Formula  Space group  Theory  Result
Nb₂Cu₂B  C2/m, No. 12  r2SCAN  conventional cell volume (160 atoms) 2064 Å³; volume per atom 12.90 Å³
Cs₂CaScI₆  Imm2, No. 44  r2SCAN+rVV10  unit cell volume (40 atoms) 1691 Å³; volume per atom 42.28 Å³
AuIn2  I4/mcm  PBEsol  conventional cell volume 260.2 Å³; number of formula units Z 4
PdAg₂I₆  P3̄1m, No. 162  PBEsol  volume of the conventional unit cell 271.9 Å³; number of formula units Z 1; volume per atom 30.21 Å³
LiMnAsO4  I-4  PET-OMat-S (machine-learned potential)  unit cell volume (14 atoms) 199.4 Å³
NaSrBi₂O₆  Pmc2₁, No. 26  PBEsol  unit cell volume (Z = 2) 286.4 Å³
KLaTi₂O₆  P4/mmm, No. 123  PET-OMat-S (machine-learned potential)  volume of the conventional unit cell 122.1 Å³; number of atoms in the cell 10
In₃AlP₂Sb₂  Amm2, No. 38  PBEsol  volume of the conventional unit cell 899.8 Å³; number of formula units Z 4